Task: estimate the AM05 result for GaInLa in P3m1.
Answer: unit cell volume 77.19 Å³ and number of formula units Z 1

Task: estimate the HSE12s result for Ta5Zr in Cmmm.
Answer: unit cell volume 226.5 Å³ and number of formula units Z 2

Q: What does r²SCAN give for CN$_{4}$ScTi$_{4}$ in R-3m?
A: The unit cell volume (hexagonal axes) is 297.9 Å³ and the number of atoms in the cell is 30.

Task: estimate the r²SCAN result for Y2ScAlO in P4/mmm.
Answer: unit cell volume (5 atoms) 98.30 Å³

Task: estimate the GGA-PBEsol result for Ag$_{2}$LaMg in R-3m.
Answer: unit cell volume (hexagonal axes) 277.5 Å³ and number of formula units Z 3

Q: What does r²SCAN give for Cu$_{15}$Zn in P4/mmm?
A: The unit cell volume (Z = 1) is 185.0 Å³.

Q: What does GGA-PBEsol give for GaAlIn2S6 in P1?
A: The unit cell volume is 237.6 Å³, the number of atoms in the cell is 10 and the volume per atom is 23.76 Å³.

Q: What does HSE give for AgNiTi$_{4}$ in P4/mmm?
A: The unit cell volume is 94.68 Å³ and the number of atoms in the cell is 6.

Q: What does GGA-PBEsol give for CsLiO$_{4}$W in P31c?
A: The unit cell volume is 269.9 Å³ and the number of atoms in the cell is 14.

Q: What does r²SCAN give for CoGeLiTi in F-43m?
A: The unit cell volume is 193.6 Å³ and the number of formula units Z is 4.

Task: estimate the r²SCAN result for CdIn2GeAs4 in I-42m.
Answer: unit cell volume 430.1 Å³ and number of formula units Z 2

Task: estimate the PET-OMat-S (machine-learned potential) result for ThSi in P63/mmc.
Answer: unit cell volume 133.7 Å³, number of atoms in the cell 4 and volume per atom 33.43 Å³

Task: estimate the GGA-PBEsol result for TiIrGeSi in P4mm.
Answer: unit cell volume (4 atoms) 56.94 Å³

Q: What does SevenNet-l3i5 (machine-learned potential) give for AsAuClIn in Pmn2$_{1}$?
A: The unit cell volume (8 atoms) is 189.9 Å³.

Task: estimate the WC result for F$_{3}$LiMg in Pm-3m.
Answer: unit cell volume 59.05 Å³, number of atoms in the cell 5 and volume per atom 11.81 Å³

Q: What does r²SCAN give for A15 PtTi$_{3}$?
A: The unit cell volume (8 atoms) is 127.6 Å³.

Q: What does r²SCAN+rVV10 give for LiCoAs in P4/nmm?
A: The unit cell volume (6 atoms) is 82.92 Å³ and the volume per atom is 13.82 Å³.

Task: estimate the GGA-PBEsol result for zinc-blende AsIn in F-43m.
Answer: unit cell volume 224.7 Å³ and number of atoms in the cell 8

Q: What does PBEsol+D3(BJ) give for cubic AlN in F-43m?
A: The unit cell volume is 83.11 Å³ and the number of atoms in the cell is 8.

Task: estimate the PET-OMat-S (machine-learned potential) result for B2NSb in P3m1.
Answer: unit cell volume (Z = 1) 48.09 Å³

Task: estimate the SCAN result for face-centered cubic Pt.
Answer: unit cell volume 59.15 Å³ and number of atoms in the cell 4

Q: What does GGA-PBE give for N$_{6}$Pa$_{3}$U in P2/m?
A: The unit cell volume is 155.2 Å³ and the number of formula units Z is 1.

Task: estimate the GGA-PBE result for Hf2B2O7 in C2/m.
Answer: unit cell volume (Z = 2) 224.8 Å³ and volume per atom 10.22 Å³

Q: What does GGA-PBEsol give for Ba$_{2}$O$_{6}$SrW in C2/m?
A: The unit cell volume is 312.0 Å³ and the number of formula units Z is 2.